Simulation summary

iron platinum [R-3m]
functional: r²SCAN
net moment per formula unit: 3.31 μB

L12 FeCu3 [Pm-3m]
functional: rVV10
remark: not the ground state
net moment per formula unit: 2.59 μB

ScSiS3 [R-3]
functional: r2SCAN+rVV10
net moment per formula unit: 0.00 μB

ErAgSn [P63mc]
functional: r²SCAN
remark: 4f moments left out
net moment per formula unit: 0.00 μB

beta-mercuric sulfide [F-43m]
functional: r²SCAN
net moment per formula unit: 0.00 μB

CsErZnTe3 [Cmcm]
functional: r2SCAN+rVV10
remark: 4f moments left out
net moment per formula unit: 0.00 μB

Pd12PtCu3 [P4/mmm]
functional: r²SCAN
net moment per formula unit: 2.83 μB

NaSr3Hf2Ta3N10 [C2]
functional: r²SCAN
net moment per formula unit: 0.00 μB

ReIr3 [P63/mmc]
functional: r²SCAN
net moment per formula unit: 0.00 μB

Ag2FeSnTe4 [I-42m]
functional: r²SCAN
net moment per formula unit: 0.00 μB

Bi3Nb12BO36 [Cm]
functional: r2SCANh
net moment per formula unit: 0.00 μB

calcite-type chromium(III) borate
functional: r²SCAN
net moment per formula unit: 0.00 μB